DFT results

- NiMn10N8 (space group C2/m): r²SCAN largest local spin moment inside an integration sphere 3.32 Bohr magnetons
- alpha-SeO2: r²SCAN density 4.05 g/cm³, formation energy with respect to competing phases -206 meV atom⁻¹, atomization energy per atom 3.44 eV atom⁻¹; vs experiment: density 4.161 g/cm³ (downeyite, X-ray)
- TiTcB2 (space group Pnma): r²SCAN density 6.58 g/cm³, formation energy with respect to competing phases 158 meV atom⁻¹, atomization energy per atom 6.52 eV atom⁻¹, total density of states (TDOS) at EF 0.37 per eV per atom
- SrZnAl3 (space group I-4m2): r²SCAN interband part of Im ε(ω) at a photon energy of 3 eV 22, interband part of Im ε(ω) at a photon energy of 5 eV 4.3
- AuTa3O8 (space group Ibam): r²SCAN G-modulus 63 GPa, modulus of elasticity 173 GPa
- BaAl4O7 (space group Pnma): r²SCAN Fröhlich polaron constant α of conduction electrons 3.84, polaron binding energy E_pol (electron) 156 meV, polaron mass for electrons 1.0 m₀, hole Fröhlich coupling constant 19.5, effective longitudinal optical phonon frequency 38 meV
- Rb2CdGe (space group Cmcm): HSE03 theoretical largest spacing between adjacent energy levels near the Fermi level 0.436 eV, theoretical ε(lowest unoccupied) − ε(highest occupied) 0.436 eV
- HoRhGe2 (space group Immm): r²SCAN electronic density of states at the Fermi level N(EF) 0.24 per eV per atom